Computed values

Task: estimate the r²SCAN+rVV10 result for orthorhombic CaLa2Ni2 (Cmmm).
Answer: cell volume V (10 atoms) 262.0 Å³

Q: What does PBEsol give for tetragonal Cu3Pd5 (P4/mmm)?
A: The volume of the unit cell (Z = 1) is 107.2 Å³.

Task: estimate the r²SCAN result for Cu2ZrTe3 (C2/m).
Answer: unit cell volume 610.9 Å³ and number of atoms in the cell 24

Q: What does r²SCAN give for rhombohedral BaLa2Pt (R-3m)?
A: The volume of the unit cell (hexagonal axes) is 503.0 Å³ and the number of formula units Z is 3.

Task: estimate the r²SCAN result for tetragonal BaMn4P4Y (P4/mmm).
Answer: cell volume (10 atoms) 183.9 Å³ and volume per atom 18.39 Å³

Q: What does MACE-MPA-0 (machine-learned potential) give for monoclinic GePd4Si3 (Pm)?
A: The unit cell volume is 120.8 Å³ and the number of atoms in the cell is 8.

Task: estimate the PBEsol result for cubic CoIn (Pm-3m).
Answer: volume of the unit cell (Z = 1) 28.89 Å³ and volume per atom 14.44 Å³

Q: What does r²SCAN give for tetragonal AuNiPdTi (I-4m2)?
A: The volume of the unit cell is 114.9 Å³, the number of atoms in the cell is 8 and the volume per atom is 14.36 Å³.

Task: estimate the PBEsol result for rock-salt CaS.
Answer: cell volume V 178.5 Å³, number of formula units Z 4 and volume per atom 22.32 Å³

Task: estimate the r²SCANh result for triclinic Al8Cu16In8S31Sn (P1).
Answer: conventional cell volume (64 atoms) 1281 Å³

Task: estimate the PBEsol result for monoclinic Cd3Pb9S2Se4Te6 (C2/m).
Answer: unit-cell volume (Z = 2) 1380 Å³

Task: estimate the PBEsol result for rhombohedral Ge5Sn3 (R3m).
Answer: unit cell volume (hexagonal axes) 652.9 Å³ and number of atoms in the cell 24

Task: estimate the r²SCAN result for monoclinic Ag5Ga2 (C2/c).
Answer: volume of the unit cell (Z = 4) 473.8 Å³

Q: What does PBE give for BaS2 (I4/mmm)?
A: The conventional cell volume is 186.2 Å³, the number of atoms in the cell is 6 and the volume per atom is 31.03 Å³.

Q: What does r²SCAN+rVV10 give for orthorhombic GaNO2Zn2 (Cmc21)?
A: The volume of the conventional unit cell is 278.6 Å³ and the number of formula units Z is 4.

Q: What does HISS+SOC give for tetragonal Al4Ni5Ti (P4/mmm)?
A: The cell volume V is 119.4 Å³ and the number of atoms in the cell is 10.